At the DFT (r2SCAN) level, ordered AlSb0.125As0.875 in F-43m, #216 shows a temperature coefficient of the band gap at room temperature of -0.36 meV/K, a zero-point renormalization of the band gap of -69 meV, a ΔEg at room temperature relative to the static-lattice gap of -144 meV, a temperature-induced bandgap shift from 0 K to 300 K of -75 meV and an average high-frequency dielectric constant ε∞ of 8.50.